SnZr₃S₄Se₄ (P3m1, #156) by rev-vdW-DF2 → conventional cell volume (Z = 1) 293.2 Å³